crystal & symmetry & method & θ$_{D}$ from elastic constants [K] & measured \\
\hline
AlBP$_{2}$ & R3m & DFT (PBEsol) & 689.9 & - \\
TiV3Mn4B4 & Amm2 & SevenNet-l3i5 (machine-learned potential) & 664.8 & - \\
AlB2-type niobium diboride & - & DFT (PBEsol) & 891.6 & Debye temperature 720 K (300 K) \\
LiBPbO$_{4}$ & I-4 & DFT (PBEsol) & 350.9 & - \\
Co$_{2}$RuMo & P4/mmm & DFT (PBEsol) & 569.4 & - \\
TiTa2 & Cmcm & DFT (PBEsol) & 195.3 & - \\
hcp rhenium & P6$_{3}$/mmc & DFT (PBEsol) & 406.6 & Debye temperature 415 K (hcp) \\
ZrHfCN & P3m1 & DFT (PBEsol) & 565.8 & - \\
cadmium selenide & P6$_{3}$/mmc & DFT (PBEsol) & 164.1 & CdSe (P63mc): Debye temperature 181.7 K (at 0 K) \\
CdAg$_{2}$Au & P-3m1 & DFT (PBEsol) & 197.0 & - \\
CuRuMo$_{2}$ & P4mm & DFT (PBEsol) & 340.9 & - \\
TiKS$_{2}$ & P-3m1 & r2SCAN meta-GGA & 421.2 & - \\